Calculated properties

With r2SCAN meta-GGA, we obtain for EuHg5 (Cmmm) an absolute value of the spin moment μS at the Eu site (SOC included) of 6.84 μB. Calculations on a disordered solid solution of PdTe0.5Bi0.5 (P6_3/mmc) with r2SCAN meta-GGA yield an alloy formation energy relative to the end members of -11.8 meV atom⁻¹, a solid-solution interaction parameter W of -0.094 eV per shared site, a calculated density of 10.29 g/cm3 and a (V − V_Vegard)/V_Vegard of 0.0 %. Calculations on Ag1 N2 Na1 O4 (Fdd2) with r2SCAN meta-GGA (remark: signs depend on the cell's orientation) yield an ionic contribution to the Pockels coefficient r23 of 2.82 pm/V, an ionic contribution to the Pockels coefficient r13 of 0.89 pm/V, an ionic contribution to the Pockels coefficient r42 of -1.42 pm/V, an ionic contribution to the Pockels coefficient r33 of -0.30 pm/V and an ionic contribution to the Pockels coefficient r51 of -1.27 pm/V. With CHGNet 0.3.0 (machine-learned potential), we obtain for Ge3 U1 (Pm-3m) a Hill-averaged shear modulus GH of 23.47 GPa, a Hill-averaged Young's modulus of 64.05 GPa, an elastic stiffness constant C11 of 106.4 GPa, an elastic stiffness constant C12 of 64.86 GPa, an elastic stiffness constant C44 of 25.47 GPa and a Hill-averaged Poisson ratio of 0.364.